TiAl3-type Pd3In [I4/mmm] by r2SCAN => temperature coefficient of resistance (TCR) at 300 K 0.35 % per K, 77 K resistivity 0.80 μΩ-cm, resistivity of a 8 nm nanowire along the most favorable of the three axes at 300 K 17 μΩ-cm, current-weighted carrier mean free path ℓ (300 K) 26 nm, Drude relaxation time at 300 K 32 fs, carrier thermal conductivity at 300 K according to the Wiedemann–Franz law 170 W m⁻¹ K⁻¹
NiHoSi2 [Cmcm] by r2SCAN => temperature coefficient of resistance (TCR) at 300 K 0.38 % per K, 77 K resistivity 2.4 μΩ-cm, resistivity of a 8 nm nanowire along the most favorable of the three axes at 300 K 28 μΩ-cm, current-weighted carrier mean free path ℓ (300 K) 8.5 nm, Drude relaxation time at 300 K 11 fs, carrier thermal conductivity at 300 K according to the Wiedemann–Franz law 40 W m⁻¹ K⁻¹
DyIr2Si2 [I4/mmm] by r2SCAN => temperature coefficient of resistance (TCR) at 300 K 0.38 % per K, 77 K resistivity 2.9 μΩ-cm, resistivity of a 8 nm nanowire along the most favorable of the three axes at 300 K 22 μΩ-cm, current-weighted carrier mean free path ℓ (300 K) 10 nm, Drude relaxation time at 300 K 13 fs, carrier thermal conductivity at 300 K according to the Wiedemann–Franz law 40 W m⁻¹ K⁻¹
Mo5As4 [I4/m] by r2SCAN => temperature coefficient of resistance (TCR) at 300 K 0.37 % per K, 77 K resistivity 6.1 μΩ-cm, resistivity of a 8 nm nanowire along the most favorable of the three axes at 300 K 31 μΩ-cm, current-weighted carrier mean free path ℓ (300 K) 4.6 nm, Drude relaxation time at 300 K 9.4 fs, carrier thermal conductivity at 300 K according to the Wiedemann–Franz law 16 W m⁻¹ K⁻¹
Cu2ScSi2 [I4/mmm] by r2SCAN => temperature coefficient of resistance (TCR) at 300 K 0.39 % per K, 77 K resistivity 1.1 μΩ-cm, resistivity of a 8 nm nanowire along the most favorable of the three axes at 300 K 34 μΩ-cm, current-weighted carrier mean free path ℓ (300 K) 20 nm, Drude relaxation time at 300 K 24 fs, carrier thermal conductivity at 300 K according to the Wiedemann–Franz law 75 W m⁻¹ K⁻¹
HfZr4C5 [I4/mmm] by r2SCAN => temperature coefficient of resistance (TCR) at 300 K 0.50 % per K, 77 K resistivity 1.0 μΩ-cm, resistivity of a 8 nm nanowire along the most favorable of the three axes at 300 K 45 μΩ-cm, current-weighted carrier mean free path ℓ (300 K) 20 nm, Drude relaxation time at 300 K 26 fs, carrier thermal conductivity at 300 K according to the Wiedemann–Franz law 39 W m⁻¹ K⁻¹
1T-ZrTe2 [P-3m1] by PBEsol + SOC => temperature coefficient of resistance (TCR) at 300 K 0.35 % per K, 77 K resistivity 11 μΩ-cm, current-weighted carrier mean free path ℓ (300 K) 5.8 nm, Drude relaxation time at 300 K 9.5 fs, carrier thermal conductivity at 300 K according to the Wiedemann–Franz law 13 W m⁻¹ K⁻¹, plasma frequency 3.0 eV
AlHo2Si2 [Immm] by r2SCAN => temperature coefficient of resistance (TCR) at 300 K 0.39 % per K, 77 K resistivity 3.0 μΩ-cm, resistivity of a 8 nm nanowire along the most favorable of the three axes at 300 K 27 μΩ-cm, current-weighted carrier mean free path ℓ (300 K) 7.9 nm, Drude relaxation time at 300 K 12 fs, carrier thermal conductivity at 300 K according to the Wiedemann–Franz law 30 W m⁻¹ K⁻¹
D023 hafnium trialuminide [I4/mmm] by r2SCAN => temperature coefficient of resistance (TCR) at 300 K 0.39 % per K, 77 K resistivity 1.2 μΩ-cm, resistivity of a 8 nm nanowire along the most favorable of the three axes at 300 K 26 μΩ-cm, current-weighted carrier mean free path ℓ (300 K) 17 nm, Drude relaxation time at 300 K 20 fs, carrier thermal conductivity at 300 K according to the Wiedemann–Franz law 66 W m⁻¹ K⁻¹
CaNiSi2 [Cmcm] by r2SCAN => temperature coefficient of resistance (TCR) at 300 K 0.38 % per K, 77 K resistivity 2.5 μΩ-cm, resistivity of a 8 nm nanowire along the most favorable of the three axes at 300 K 26 μΩ-cm, current-weighted carrier mean free path ℓ (300 K) 7.4 nm, Drude relaxation time at 300 K 10 fs, carrier thermal conductivity at 300 K according to the Wiedemann–Franz law 39 W m⁻¹ K⁻¹